| Formula | Symmetry | Functional | Result |
|---|---|---|---|
| zircon-type holmium chromate(V) | - | GGA-PBE | volume of the conventional unit cell 319.0 Å³; number of formula units Z 4; volume per atom 13.29 Å³ |
| tetragonal ZrTaC2 | P4/mmm | rSCAN | volume of the conventional unit cell (Z = 1) 47.77 Å³ |
| trigonal Nb6CN2 | P312 | GGA-PBEsol | volume of the conventional unit cell 120.1 Å³; number of formula units Z 1; volume per atom 13.34 Å³ |
| monoclinic YAgSn2S4 | P2/m | GGA-PBEsol | volume of the conventional unit cell 177.6 Å³; number of atoms in the cell 8 |
| tetragonal magnesium gallium selenide | P-42m | r2SCAN-L | volume of the conventional unit cell (7 atoms) 176.5 Å³ |
| HfTaMoC3 | C2 | vdW-DF-cx | volume of the conventional unit cell 134.1 Å³; number of atoms in the cell 12 |
| tetragonal LiCrBO4 | I-4 | GGA-PBE | volume of the conventional unit cell (14 atoms) 148.1 Å³ |
| monoclinic YPtTiTe5 | C2/m | r2SCAN+rVV10 | volume of the conventional unit cell (Z = 8) 1798 Å³ |
| tetragonal HfTiNb2C4 | I-4m2 | r2SCAN meta-GGA | volume of the conventional unit cell 180.5 Å³; number of formula units Z 2 |
| orthorhombic vanadium digermanide | Fddd | r2SCAN meta-GGA | volume of the conventional unit cell (48 atoms) 754.1 Å³; volume per atom 15.71 Å³ |
| orthorhombic TaWO4 | Cmmm | GGA-PBE | volume of the conventional unit cell (Z = 2) 139.5 Å³ |
| tetragonal ZrTiAs | I4/mmm | AM05 | volume of the conventional unit cell (Z = 4) 206.0 Å³ |
| KYSe2 | R-3m | MACE-MPA-0 (machine-learned potential) | volume of the conventional unit cell (hexagonal axes, Z = 3) 357.9 Å³ |
| tetragonal LaAuCuGa2 | P4/nmm | GGA-PBEsol | volume of the conventional unit cell 189.1 Å³; number of formula units Z 2 |
| TiTaPt2AlCu3 | Pmm2 | GGA-PBEsol | volume of the conventional unit cell 112.3 Å³; number of atoms in the cell 8; volume per atom 14.04 Å³ |
| ZrHfO4 | Pnc2 | r2SCAN meta-GGA | volume of the conventional unit cell 148.3 Å³; number of formula units Z 2 |
| orthorhombic ordered SnS0.5Se0.5 | Pmn2_1 | r2SCAN+rVV10 | volume of the conventional unit cell 207.9 Å³; number of atoms in the cell 8; volume per atom 25.99 Å³ |
| triclinic TlAg2PtBr8 | P-1 | r2SCAN+rVV10 | volume of the conventional unit cell 339.7 Å³; number of formula units Z 1 |
| orthorhombic Ba2VO3H | Immm | r2SCAN meta-GGA | volume of the conventional unit cell 208.9 Å³; number of atoms in the cell 14 |
| rorisite (CaFCl) | P4/nmm | PET-OMat-S (machine-learned potential) | volume of the conventional unit cell 106.0 Å³; number of formula units Z 2 |
| cubic TiRuAl2 | F-43m | PET-MAD-S 1.6 (machine-learned potential) | volume of the conventional unit cell 230.7 Å³; number of formula units Z 4 |
| cubic U(BH4)3 | Fm-3c | r2SCAN meta-GGA | volume of the conventional unit cell 1467 Å³; number of formula units Z 8 |
| monoclinic AlInSi2S6 | Cm | HSE06+D3(BJ) | volume of the conventional unit cell 400.6 Å³; number of formula units Z 2 |
| tetragonal NaNbO3 | P4/mbm | GGA-PBEsol | volume of the conventional unit cell (10 atoms) 118.6 Å³ |
| orthorhombic BaSm2NiO5 | Immm | r2SCAN+U | volume of the conventional unit cell 259.0 Å³; number of atoms in the cell 18 |
| tetragonal K2NiO2 | I4/mmm | GGA-PBE | volume of the conventional unit cell (Z = 2) 206.7 Å³ |
| tetragonal Zr6ReOs2 | I4/mcm | r2SCAN meta-GGA | volume of the conventional unit cell (36 atoms) 741.6 Å³; volume per atom 20.60 Å³ |
| cubic Sr4Zr3TiO12 | Im-3m | rigid-ion Morse (force field) | volume of the conventional unit cell 552.9 Å³; number of formula units Z 2; volume per atom 13.82 Å³ |
| fcc elemental gallium | - | r2SCAN meta-GGA | volume of the conventional unit cell 71.32 Å³; number of atoms in the cell 4 |
| FePd6Mn | P4/mmm | PET-OMat-S (machine-learned potential) | volume of the conventional unit cell 119.0 Å³; number of atoms in the cell 8 |
| rhombohedral TiScBr6 | R-3 | r2SCAN meta-GGA | volume of the conventional unit cell (hexagonal axes, Z = 3) 673.1 Å³ |
| monoclinic MgMnSi2O6 | C2/c | r2SCAN+U | volume of the conventional unit cell (Z = 4) 457.6 Å³ |